Within r2SCAN+rVV10, ZrMo2O8 (P-3m1) is found to have a lowest optical vibration at Γ of 19 cm⁻¹, a highest vibration at Γ, with the longitudinal shift of 1017 cm⁻¹ and a static permittivity across the layers of 6.43.
Within r²SCAN, BaMg2O3 (Immm) is found to have a lowest optical vibration at Γ of 110 cm⁻¹ and a highest vibration at Γ, without the longitudinal shift of 526 cm⁻¹.
Li2MnSnO4 (Pc) was studied in r²SCAN, where its lowest optical vibration at Γ equals 88 cm⁻¹.
Within r²SCAN, CoPd5Pb2Bi2Se4 (C2) is found to have a lowest optical vibration at Γ of 36 cm⁻¹ and a highest vibration at Γ, without the longitudinal shift of 296 cm⁻¹.